{"formula": "Ba2GeP2", "sg": "P21/c", "case": "at 600 K", "xc": "r2SCAN+rVV10", "lattice thermal conductivity κL of an individual 100 nm crystallite along the a axis [W/mK]": 0.86, "lattice contribution to the thermal conductivity along b within one grain of size 100 nm [W/mK]": 0.96, "lattice thermal conductivity κL of an individual 100 nm crystallite along the c axis [W/mK]": 0.99}
{"formula": "YMoN3", "sg": "#63", "case": "temperature: 300 K", "xc": "r2SCAN", "lattice thermal conductivity κL of an individual 100 nm crystallite along the a axis [W/mK]": 12, "lattice contribution to the thermal conductivity along b within one grain of size 100 nm [W/mK]": 4.0, "lattice thermal conductivity κL of an individual 100 nm crystallite along the c axis [W/mK]": 8.9}
{"formula": "Ba2Cu(PO4)2", "sg": "#12", "case": "temperature: 600 K", "xc": "r2SCAN", "lattice thermal conductivity κL of an individual 100 nm crystallite along the a axis [W/mK]": 1.2, "lattice contribution to the thermal conductivity along b within one grain of size 100 nm [W/mK]": 1.6, "lattice thermal conductivity κL of an individual 100 nm crystallite along the c axis [W/mK]": 1.1}
{"formula": "SrCaMnGaO5", "sg": "#5", "case": "temperature: 300 K", "xc": "r2SCAN+U", "lattice thermal conductivity κL of an individual 100 nm crystallite along the a axis [W/mK]": 2.4, "lattice contribution to the thermal conductivity along b within one grain of size 100 nm [W/mK]": 3.0, "lattice thermal conductivity κL of an individual 100 nm crystallite along the c axis [W/mK]": 2.7}
{"formula": "X2-Lu2SiO5", "case": "temperature: 600 K", "xc": "r2SCAN", "lattice thermal conductivity κL of an individual 100 nm crystallite along the a axis [W/mK]": 1.7, "lattice contribution to the thermal conductivity along b within one grain of size 100 nm [W/mK]": 1.7, "lattice thermal conductivity κL of an individual 100 nm crystallite along the c axis [W/mK]": 1.6}
{"formula": "RbPrS2", "sg": "#166", "case": "temperature: 600 K", "xc": "r2SCAN+rVV10", "lattice thermal conductivity κL of an individual 100 nm crystallite along the a axis [W/mK]": 1.7, "lattice contribution to the thermal conductivity along b within one grain of size 100 nm [W/mK]": 1.7, "lattice thermal conductivity κL of an individual 100 nm crystallite along the c axis [W/mK]": 0.93}
{"formula": "Au2Ga2Se3S", "sg": "C2", "case": "at 600 K", "xc": "r2SCAN", "lattice thermal conductivity κL of an individual 100 nm crystallite along the a axis [W/mK]": 0.42, "lattice contribution to the thermal conductivity along b within one grain of size 100 nm [W/mK]": 0.42, "lattice thermal conductivity κL of an individual 100 nm crystallite along the c axis [W/mK]": 0.29}
{"formula": "Zr2O(AsO4)2", "sg": "#12", "case": "temperature: 600 K", "xc": "r2SCAN", "lattice thermal conductivity κL of an individual 100 nm crystallite along the a axis [W/mK]": 1.4, "lattice contribution to the thermal conductivity along b within one grain of size 100 nm [W/mK]": 2.4, "lattice thermal conductivity κL of an individual 100 nm crystallite along the c axis [W/mK]": 1.6}